Simulation summary

1. Ga$_4$SnSb$_2$S (space group I$\bar{4}$2m, tetragonal): GGA-PBEsol unit cell volume (Z = 2) 425.5 Å³
2. Hf$_2$ZrNbN$_4$ (space group I$\bar{4}$m2, tetragonal): r²SCAN unit cell volume 184.1 Å³, number of atoms in the cell 16, volume per atom 11.51 Å³
3. Pb$_2$Si$_4$CGe$_5$ (space group P3m1, trigonal): LDA unit cell volume 246.1 Å³, number of formula units Z 1
4. Ti$_2$Mn$_2$RhIrSi$_2$ (space group P$\bar{4}$m2, tetragonal): r²SCAN unit cell volume 101.0 Å³, number of atoms in the cell 8
5. LaNi (space group Cmcm, orthorhombic): r²SCAN+rVV10 unit cell volume 178.1 Å³, number of formula units Z 4, volume per atom 22.26 Å³
6. FeO (space group Ama2): r²SCAN+U unit cell volume 80.80 Å³, number of formula units Z 4
7. cadmium stannate (space group Pbam, orthorhombic): SevenNet-l3i5 (machine-learned potential) unit cell volume (14 atoms) 186.4 Å³
8. 4H-zinc sulfide: LDA unit cell volume 149.7 Å³, number of atoms in the cell 8
9. barium thiosilicate (space group Ama2, orthorhombic): SevenNet-0 (machine-learned potential) unit cell volume (Z = 4) 813.9 Å³
10. ferric oxide (space group R$\bar{3}$c, rhombohedral): MACE-MPA-0 (machine-learned potential) unit cell volume (hexagonal axes, 30 atoms) 327.2 Å³, volume per atom 10.91 Å³
11. ordered Zr$_{0.5}$Hf$_{0.5}$WC$_2$ (space group C2/m, monoclinic): MACE-MPA-0 (machine-learned potential) unit cell volume 182.0 Å³, number of atoms in the cell 16
12. Ni$_3$Sn (space group P6$_3$/mmc, hexagonal): GGA-PBEsol unit cell volume (8 atoms) 99.37 Å³
13. ordered Ga$_{0.5}$Al$_{0.5}$P (space group Ima2, orthorhombic): PET-OMAD-S (machine-learned potential) unit cell volume (32 atoms) 649.4 Å³
14. Ag2BiAsO6 (space group C2): HISS unit cell volume 271.2 Å³, number of atoms in the cell 20
15. Ca$_2$TeS (space group I$\bar{4}$2d, tetragonal): r²SCAN+rVV10 unit cell volume 498.9 Å³, number of formula units Z 4, volume per atom 31.18 Å³
16. HfSn$_3$O$_8$ (space group P2, monoclinic): PET-OMAD-S (machine-learned potential) unit cell volume (Z = 1) 143.6 Å³, volume per atom 11.97 Å³